{"formula": "CuRhS₂", "sg": "R3̄m", "xc": "r2SCAN-L", "volume of the unit cell (hexagonal axes, Z = 3) [Å³]": 220.8, "volume per atom [Å³]": 18.40}
{"formula": "AlSbO₃", "sg": "R3̄", "xc": "HSE06+D3", "unit cell volume (hexagonal axes, 30 atoms) [Å³]": 399.3}
{"formula": "Hf₂Sb", "sg": "I4/mmm", "xc": "DFT-PBEsol", "conventional cell volume [Å³]": 512.4, "number of formula units Z": 8}
{"formula": "NiCoFeO₄", "sg": "Imma", "xc": "hybrid DFT (HSE06)", "unit cell volume [Å³]": 285.0, "number of atoms in the cell": 28, "volume per atom [Å³]": 10.18}
{"formula": "CoNiSi₄", "sg": "P4/mmm", "xc": "PET-OMat-S (machine-learned potential)", "unit cell volume [Å³]": 77.66, "number of atoms in the cell": 6, "volume per atom [Å³]": 12.94}
{"formula": "WRu2", "sg": "I4/mmm", "xc": "DFT (r2SCAN)", "volume of the unit cell [Å³]": 86.20, "number of formula units Z": 2, "volume per atom [Å³]": 14.37}
{"formula": "Zn₃SnS₂Se₂", "sg": "Cmmm", "xc": "DFT (r2SCAN)", "volume of the conventional unit cell (Z = 2) [Å³]": 311.2}
{"formula": "Pb₄SnTe₅", "sg": "I4/mmm", "xc": "DFT-PBE", "cell volume [Å³]": 700.9, "number of formula units Z": 2}
{"formula": "VPt3", "sg": "Pm-3m", "xc": "DFT (r2SCAN)", "volume of the conventional unit cell (4 atoms) [Å³]": 59.26}
{"formula": "Ag₂HgS₂", "sg": "C2/m", "xc": "r2SCAN+D4", "volume of the unit cell [Å³]": 211.0, "number of atoms in the cell": 10}
{"formula": "Ru₂As₃N", "sg": "Pm", "xc": "DFT-PBEsol", "cell volume [Å³]": 87.43, "number of atoms in the cell": 6}
{"formula": "IrCuAl₂", "sg": "Cmmm", "xc": "SevenNet-l3i5 (machine-learned potential)", "unit-cell volume (Z = 6) [Å³]": 392.4}
{"formula": "Cs₂PtCl₆", "sg": "Fm3̄m", "xc": "DFT (r2SCAN)", "volume of the conventional unit cell [Å³]": 1105, "number of atoms in the cell": 36, "volume per atom [Å³]": 30.69}
{"formula": "BaSrNi₄Si₂", "sg": "P6̄m2", "xc": "DFT (r2SCAN)", "unit cell volume [Å³]": 152.0, "number of atoms in the cell": 8}
{"formula": "MnO", "sg": "R-3m", "xc": "DFT (r2SCAN)", "volume of the conventional unit cell (hexagonal axes) [Å³]": 64.55, "number of atoms in the cell": 6}
{"formula": "MoB3", "sg": "R-3m", "xc": "DFT (LDA)", "volume of the unit cell (hexagonal axes) [Å³]": 212.2, "number of formula units Z": 6}
{"formula": "ZrNi₂Si₂", "sg": "I4/mmm", "xc": "BLYP", "volume of the unit cell [Å³]": 144.5, "number of atoms in the cell": 10}
{"formula": "Y₃BiTe₂", "sg": "C2/m", "xc": "BEEF-vdW", "unit-cell volume [Å³]": 365.7, "number of atoms in the cell": 12}
{"formula": "defect chalcopyrite HgAl₂Se₄", "xc": "DFT (LDA)", "conventional cell volume (Z = 2) [Å³]": 341.5, "volume per atom [Å³]": 24.39}
{"formula": "CaMgPd", "sg": "Pnma", "xc": "DFT (r2SCAN)", "unit-cell volume (12 atoms) [Å³]": 268.3}
{"formula": "NaLiMg2P2", "sg": "F-43m", "xc": "r2SCANh", "cell volume [Å³]": 1870, "number of formula units Z": 16}
{"formula": "IrAsS₃", "sg": "Pnma", "xc": "DFT (r2SCAN)", "unit cell volume [Å³]": 896.4, "number of formula units Z": 8}
{"formula": "NaTlMn₂I₈", "sg": "P3̄", "xc": "r2SCAN+U+rVV10", "unit cell volume [Å³]": 471.8, "number of atoms in the cell": 12}
{"formula": "LiCo₃C", "sg": "Pm3̄m", "xc": "DFT (r2SCAN)", "unit cell volume (Z = 1) [Å³]": 53.20}